Computed values

revPBE+D3 run on carlinite (dithallium sulfide) finished: unit-cell volume (hexagonal axes, Z = 27) = 2360 Å³
r2SCAN+rVV10 run on monoclinic NaTlUS3 [P2_1/m] finished: unit-cell volume (Z = 2) = 300.7 Å³
r2SCAN+rVV10 run on monoclinic Y5GeSe5 [C2/m] finished: unit-cell volume (22 atoms) = 572.7 Å³
SG4 run on Rh4NiPdZn6 [I4/mmm] finished: unit-cell volume (Z = 2) = 312.5 Å³
DFT-r2SCAN run on orthorhombic ThAuH [Cmcm] finished: unit-cell volume (Z = 4) = 215.8 Å³
DFT-PBE run on rhombohedral MgZnSSe [R3m] finished: unit-cell volume (hexagonal axes) = 224.7 Å³, number of formula units Z = 3
DFT-r2SCAN run on tetragonal Ag4Au4Sb [I4/mmm] finished: unit-cell volume = 328.1 Å³, number of atoms in the cell = 18
r2SCAN+D3(BJ) run on monoclinic Nb2W2S5TeSe2 [Pm] finished: unit-cell volume = 244.8 Å³, number of formula units Z = 1
PBE+D3 run on tetragonal MgZnTe2 [P-4m2] finished: unit-cell volume = 125.7 Å³, number of formula units Z = 1
DFT-HSE06 run on tetragonal Li2RaGeSe4 [I-42m] finished: unit-cell volume = 427.9 Å³, number of atoms in the cell = 16, volume per atom = 26.74 Å³
vdW-DF-cx run on MgHg2STe2 [P3m1] finished: unit-cell volume = 187.6 Å³, number of atoms in the cell = 6
DFT-r2SCAN run on BaSrCeFeO6 [F-43m] finished: unit-cell volume (40 atoms) = 548.6 Å³, volume per atom = 13.71 Å³
r2SCAN+rVV10 run on orthorhombic Mn2Rh3TiTe3 [Imm2] finished: unit-cell volume = 346.0 Å³, number of formula units Z = 2
HSE12s run on CsCl-type iron monosilicide finished: unit-cell volume = 19.59 Å³, number of formula units Z = 1, volume per atom = 9.797 Å³
DFT-r2SCAN run on orthorhombic Ti3MoPd [Cmcm] finished: unit-cell volume = 313.0 Å³, number of atoms in the cell = 20
DFT-HSE06 run on Sr2CoO2Cl2 [I4/mmm] finished: unit-cell volume = 252.5 Å³, number of formula units Z = 2